compound	space group	method	result
WFeCo	Imma	r2SCAN meta-GGA	nearest neighbours (Fe–Co) 2.36 Å; nearest neighbours (Fe–Fe) 2.36 Å; nearest neighbours (W–Fe) 2.75 Å
CoZn2	I4/mmm	PBEsol+DMFT at 600 K with a fixed double counting, paramagnetic	paramagnet's gap by DMFT 0.0 eV; mass enhancement by DMFT 1.78; electronic heat capacity coefficient γ by DMFT, per formula unit 9.0 mJ/(mol K²); largest instantaneous local moment along one axis by DMFT 1.33 μB; paramagnet's largest lasting local moment along one axis by DMFT 0.48 μB